Computed values

r2SCAN meta-GGA gives Y6Mg23S (Fm-3m) a wavelength of the dip in R(λ) of 700 nm and a reflectance at the dip minimum of 66 %.

r2SCAN meta-GGA gives Sr3Au4In4 (Immm) a wavelength of the dip in R(λ) of 530 nm and a reflectance at the dip minimum of 51 %.

r2SCAN meta-GGA predicts that Sr3Ca4Sn3N2 (Cmmm) has a wavelength of the dip in R(λ) of 620 nm and a reflectance at the dip minimum of 36 %.

r2SCAN meta-GGA gives Sc4Ni2RhZn (R-3m) a wavelength of the dip in R(λ) of 420 nm and a reflectance at the dip minimum of 34 %.

r2SCAN meta-GGA predicts that Li2PaPt2 (R-3m) has a wavelength of the dip in R(λ) of 610 nm and a reflectance at the dip minimum of 48 %.

r2SCAN meta-GGA predicts that SrMgIrGe2 (I-4m2) has a wavelength of the dip in R(λ) of 670 nm and a reflectance at the dip minimum of 36 %.

r2SCAN meta-GGA predicts that Am2O2Se (P-3m1) has a wavelength of the dip in R(λ) of 680 nm and a reflectance at the dip minimum of 5 %.

r2SCAN meta-GGA gives ReB2-type RuB2 (P63/mmc) a wavelength of the dip in R(λ) of 440 nm and a reflectance at the dip minimum of 40 %.

r2SCAN meta-GGA gives Au2TiAl (P4/mmm) a wavelength of the dip in R(λ) of 720 nm and a reflectance at the dip minimum of 50 %.

r2SCAN meta-GGA predicts that Ca2InSi2 (Cmmm) has a wavelength of the dip in R(λ) of 540 nm and a reflectance at the dip minimum of 42 %.

r2SCAN meta-GGA predicts that ScCoIn (Cmcm) has a wavelength of the dip in R(λ) of 630 nm and a reflectance at the dip minimum of 44 %.

r2SCAN meta-GGA predicts that Mg4Pt15Sn (P4/mmm) has a wavelength of the dip in R(λ) of 720 nm and a reflectance at the dip minimum of 61 %.